compound & space group & system & method & result \\
\hline
Sr$_2$MgIr$_2$Ga & Ibam & - & r2SCAN meta-GGA & EFG tensor eigenvalue V$_{zz}$ for Sr 0.56 ×10²¹ V/m²; η of the EFG at Sr 0.06; Sr quadrupolar coupling constant C$_Q$ (absolute value) 4.14 MHz; highest nuclear quadrupole resonance frequency of strontium 0.690 MHz; EFG tensor eigenvalue V$_{zz}$ for Mg 0.26 ×10²¹ V/m²; η of the EFG at Mg 0.32 \\
Y$_2$MgNiO$_6$ & P2$_1$/c & - & r2SCAN+U & energy separation between the two highest valence bands 0.01 eV \\
beta-cristobalite SiO2 & I-42d & +3% uniaxial strain along [100], other dimensions held & Tersoff (force field) & strain-induced change in total energy 4.881 meV/atom; axial stress under uniaxial loading (tensile positive) 3.335 GPa \\
CaY$_2$ZrO$_6$ & R3 & - & r2SCAN meta-GGA & high-frequency dielectric constant 3.87; ionic part of the relative permittivity 11.1; optical refractive index 1.97; birefringence 0.055; reflectance R (hν < E$_g$) 0.106; optical polarizability 16.4 Å³ per formula unit \\
B19 TiAu martensite(100) slab & - & thickness t = 4.6 Å & DFT (PBEsol) & density of states within about 0.2 eV of the Fermi energy 1.339 states/eV per atom; spin polarisation in the vicinity of the Fermi level -9.95 %; largest local magnetic moment (spin contribution) 0.919 μ_B \\
Ti$_3$ZnAl$_2$ & Cmmm & - & r2SCAN meta-GGA & Fermi-level DOS projected onto Ti 3d orbitals (per eV per Ti atom) 0.49; Fermi-level DOS projected onto Zn 3d orbitals (per eV per Zn atom) 0.014; Fermi-level DOS projected onto Al 3p orbitals (per eV per Al atom) 0.13 \\
CsCeS2 & R-3m & - & r2SCAN+rVV10 & avg. on-site spring constant k of Cs 33 N/m; avg. on-site spring constant k of Ce 126 N/m; avg. on-site spring constant k of S 76 N/m \\
TlFeVS3 & P21/m & - & r2SCAN meta-GGA & conduction-band effective mass along b 2.5 mₑ; effective mass of electrons at an angle of 11° to [10−1] 4.9 mₑ; effective electron mass m*$_e$ (∥ [101]) 11 mₑ \\
SmRu$_2$Ge$_2$ & I4/mmm & - & r2SCAN meta-GGA & product of resistivity and electron mean free path along the least favourable axis 19.9 ×10⁻¹⁶ Ω m² \\
MgCdTe$_2$ & Pmc2$_1$ & magnesium-site lithium, at the allowed chemical potentials that minimize its formation energy & r2SCAN+rVV10 with HSE06 band edges & E$_f$(q = +1, E$_F$ = E$_{VBM}$) 1.06 eV; E$_f$(q = 0, E$_F$ = E$_{VBM}$) 1.14 eV; E$_f$(q = -1, E$_F$ = E$_{VBM}$) 1.39 eV \\
NbCuIn$_2$ & P4/mmm & - & r2SCAN meta-GGA & volume-normalised absorption cross-section of a small spherical particle in water over 400–700 nm 11 μm²/μm³; volume-normalised absorption cross-section of a small spherical particle in water over 700–1350 nm 6.1 μm²/μm³ \\
Hg2Os2O7 & Fd-3m & - & HSE06 hybrid DFT & theoretical electronic band gap 0.8 eV \\